According to DFT-r2SCAN, monoclinic ScHfZr₂P₄ (P2/m) has a Vzz(Sc) of -0.25 ×10²¹ V/m², a Sc-site field-gradient asymmetry parameter of 0.41, an absolute value of eQV_zz/h at the scandium nucleus of 1.34 MHz, a highest Sc NQR frequency of 0.282 MHz, a Vzz(Hf) of -2.49 ×10²¹ V/m² and a Hf-site field-gradient asymmetry parameter of 0.34.

According to r2SCAN+rVV10, monoclinic Sb₂CNH₃F₁₄ (P2₁/m) has a Vzz(C) of -1.07 ×10²¹ V/m², a C-site field-gradient asymmetry parameter of 0.11, a Vzz(N) of 2.54 ×10²¹ V/m², a N-site field-gradient asymmetry parameter of 0.19, an absolute value of eQV_zz/h at the nitrogen nucleus of 1.25 MHz and a highest N NQR frequency of 1.00 MHz.

According to r2SCAN+rVV10, triclinic C₆H₂₈As₄N₂O₂₀Zn₄ (P1̄) has a Vzz(N) of -3.49 ×10²¹ V/m², a N-site field-gradient asymmetry parameter of 0.10, an absolute value of eQV_zz/h at the nitrogen nucleus of 1.72 MHz and a highest N NQR frequency of 1.34 MHz.

According to r2SCAN+rVV10, monoclinic Ba₂SnAsP (P2₁/m) has a Vzz(Sn) of -14.8 ×10²¹ V/m², a Sn-site field-gradient asymmetry parameter of 0.40, a Vzz(As) of 19.2 ×10²¹ V/m², an As-site field-gradient asymmetry parameter of 0.25, an absolute value of eQV_zz/h at the arsenic nucleus of 145 MHz and a highest As NQR frequency of 73.1 MHz.

At the DFT-r2SCAN level, orthorhombic Ir₂NbSi (Cmcm) shows a Vzz(Nb) of 1.93 ×10²¹ V/m², a Nb-site field-gradient asymmetry parameter of 0.88, an absolute value of eQV_zz/h at the niobium nucleus of 14.9 MHz, a highest Nb NQR frequency of 2.32 MHz and a Vzz(Si) of -0.49 ×10²¹ V/m².

At the DFT-r2SCAN level, orthorhombic RuCuZn₃ (Cmcm) shows a Vzz(Cu) of 1.70 ×10²¹ V/m², a Cu-site field-gradient asymmetry parameter of 0.09, an absolute value of eQV_zz/h at the copper nucleus of 9.06 MHz and a highest Cu NQR frequency of 4.54 MHz.

At the DFT-r2SCAN level, tetragonal Mg₄Zr₅ (I4/mmm) shows a Vzz(Mg) of 0.22 ×10²¹ V/m², a Mg-site field-gradient asymmetry parameter of 0.32, an absolute value of eQV_zz/h at the magnesium nucleus of 1.06 MHz and a highest Mg NQR frequency of 0.311 MHz.

At the DFT-r2SCAN level, orthorhombic ScHfAg₆ (Pmm2) shows a Vzz(Sc) of 0.99 ×10²¹ V/m², a Sc-site field-gradient asymmetry parameter of 0.22, an absolute value of eQV_zz/h at the scandium nucleus of 5.28 MHz, a highest Sc NQR frequency of 1.13 MHz, a Vzz(Hf) of 6.66 ×10²¹ V/m² and a Hf-site field-gradient asymmetry parameter of 0.63.